r2SCAN+rVV10 predicts that UY2K3S6 (space group C2/m) has a S 3p orbital occupancy per atom of 4.9 and a S 3p-band center vs. VBM (occupied states) of -3.86 eV.
r²SCAN predicts that Pd5Y4Sr (space group P4/mmm) has a resistivity × MFP, worst axis of 17.9 ×10⁻¹⁶ Ω m².
r2SCAN shifted to the HSE06 gap predicts that SrMnAsF (space group P4/nmm) has a calculated blueshift of the absorption onset from the bandgap of 0.03 eV, an optical absorption edge at 10 μm⁻¹ (direct transitions only) of 2.64 eV, a direct optical absorption coefficient α at λ = 589 nm of 6.7 per μm and a theoretical maximum power conversion efficiency of a 0.5 μm thick solar cell from direct absorption of 24.6 %.
r²SCAN predicts that Ga in place of Ge at the interface of NiGe(212) on Ge(001) (1.55×10¹⁴ per cm²) (remark: the contact is strongly strained; an idealized interface; this method failed its lab check) has an energy of segregation from the germanium interior to the interface of -0.53 eV, an impurity segregation energy (interface minus bulk NiGe) of -0.17 eV and a partition energy in NiGe relative to Ge of -0.36 eV.
r²SCAN gives Rh2BaAsP (space group I4mm) a Ba-site Vzz of -8.32 ×10²¹ V/m², a Ba quadrupolar asymmetry parameter ηQ of 0.00, a Ba quadrupolar coupling constant CQ (absolute value) of 47.5 MHz, a highest nuclear quadrupole resonance frequency of barium of 23.7 MHz, a Rh-site Vzz of -0.97 ×10²¹ V/m² and a Rh quadrupolar asymmetry parameter ηQ of 0.15.
r²SCAN gives Ir2Y3Ge4 (space group C2/m) an average net Bader charge per Y atom of 1.74 e, an average net Bader charge per Ir atom of -1.57 e and an average net Bader charge per Ge atom of -0.52 e.
r²SCAN gives CuAlTeSe (space group Cc) an electron effective mass at 6° from the c axis of 0.14 mₑ, an electron m* (∥ b) of 0.16 mₑ and an electron mass in a direction 6° away from the perpendicular to the b–c plane of 0.16 mₑ.
PET-OMAD-S (machine-learned potential) predicts that SnPd3 (space group Pmmn) (in the unit cell of Ag3Sn) (remark: without LO-TO splitting) has a highest-frequency Γ mode without LO–TO splitting of 143 cm^-1.
r²SCAN predicts that Au4Cu2Ir15Ni6 (space group C2/m) has a ΔHf of 0.04 eV/atom.
r²SCAN gives LaY2HfN4 (space group P2/m) a luminous transmittance of a 10 nm thick film of 79 %, a spectral extent of optical hyperbolicity of 0.00 eV and a ⟨ε2^inter⟩ (800–2500 nm) of 0.86.
r²SCAN gives AlZn2PtY (space group Imm2) a ΔHf of -0.73 eV/atom.
r²SCAN predicts that CuGd2RbS4 (space group Cmcm) (remark: without LO-TO splitting) has a highest-frequency Γ mode without LO–TO splitting of 322 cm^-1.